Crystal, Symmetry, Case, Method, Remark, Result
CaCu3Fe2Sb2O12, "Pn-3, #201", -, r2SCAN+U, -, energy above the ground-state hull 9 meV/atom; crystallographic density Dx 6.10 g cm⁻³; formation energy with SOC -1.632 eV/atom
orthorhombic BaCu2Se2 (100) with a cubic CdTe (110) overlayer, -, -, r2SCAN+rVV10 with HSE06 band edges, -, valence band offset ΔEv (positive if lower in the substrate) -0.121 eV; conduction band offset ΔEc (positive if lower in the substrate) -0.520 eV
TaMo9, "P2_1/m, #11", -, r²SCAN, -, mean Bader basin volume V_Bader of Ta 15.0 Å^3; mean Bader basin volume V_Bader of Mo 15.9 Å^3
Cu2ZnGeTe4, "I-4, #82", "Al-on-Zn substitution, under the most favorable growth conditions for the defect", r2SCAN+rVV10 with HSE06 band edges, further charges may be stable, defect formation energy at the valence band maximum (q = +1) 0.05 eV
MgBi2O4, "C2/m, #12", -, GAM, -, calculated lowest direct bandgap 2.299 eV
CoP, "Pnma, #62", -, BEEF-vdW, -, net magnetic moment μ 0.00 μB/atom
TiV3, "Cmcm, #63", -, r2SCAN+SOC, -, orbital moment of Ti for c-axis magnetisation -0.006 μ_B
TlLa2InO6, "P2_1/c, #14", -, r²SCAN, -, distance between the nearest indium and oxygen atoms 2.15 Å; distance between the nearest thallium and oxygen atoms 2.25 Å; distance between the nearest lanthanum and oxygen atoms 2.37 Å
Pd14GaGe, "Amm2, #38", -, r²SCAN, -, volume per atom 14.9 Å³ per atom
Nb3Cr3N, "Fd-3m, #227", -, r²SCAN, -, plasma energy ħω_p 1.85 eV; RMS Fermi velocity 1.57 ×10⁵ m/s; product of electrical resistivity ρ and carrier mean free path λ 26.5 ×10⁻¹⁶ Ω m²; degree of spin polarization of the current -3 %
Sc4Sb2N, "I4/mmm, #139", -, r²SCAN, -, E_form -1.28 eV/atom
Zr–In2AsP (001) interface, -, -, r²SCAN, -, interfacial energy σ -1.85 J m-2
FePd3Pt2, "Cmmm, #65", -, r²SCAN, -, magnitude of the Fe spin magnetic moment with spin-orbit coupling 3.56 μ_B; magnitude of the Pd spin magnetic moment with spin-orbit coupling 0.25 μ_B; magnitude of the Pt spin magnetic moment with spin-orbit coupling 0.32 μ_B; net spin moment with SOC 4.79 μB per formula unit
Ba5In2As, I4/mcm, -, r²SCAN, "metallic, and in good metals electrons carry most of the heat", Pugh's ductility index (B/G) 2.50; longitudinal wave velocity 2.59 km/s; shear sound velocity 1.32 km/s; mean acoustic wave velocity 1.48 km/s; Debye temp. 128 K; amorphous limit of the lattice thermal conductivity 0.24 W/m-K
GaAl5SbAs5, "P3m1, #156", under biaxial strain of -1.5% in the (0001) plane, TPSSh, -, volume per atom 23.5 Å³ per atom
Ca4PtGa, "C2/c, #15", -, r²SCAN, -, plasma energy ħω_p 2.38 eV; RMS Fermi velocity 3.16 ×10⁵ m/s; product of electrical resistivity ρ and carrier mean free path λ 30.1 ×10⁻¹⁶ Ω m²; smallest intraband plasma frequency 2.24 eV; largest principal value of ωp 2.64 eV; resistivity–mean free path product along the best axis 26.6 ×10⁻¹⁶ Ω m²